According to r2SCAN+D3(BJ), monoclinic Al₂SeSCl₂ (Pm) (under uniaxial strain of -1.2% in the [010] direction) has a hole eff. mass (directional harmonic avg.) of 0.786 m₀, a median photon energy of the optical transitions of 8.105 eV, a strain-induced change in total energy of 0.969 meV atom⁻¹ and a uniaxial stress σ (positive in tension) of -0.994 GPa.
According to GGA-PBEsol, BaPbBO3Br (P3) has a hole eff. mass (directional harmonic avg.) of 1.976 m₀, a modulus of rigidity (Hill average) of 10.46 GPa, an E_Hill of 27.53 GPa, a max. Γ phonon freq. (computed cell) of 1201 cm-1, a Poisson's ratio (Voigt–Reuss–Hill average) of 0.316 and a polycrystalline longitudinal sound velocity of 2.749 km/s.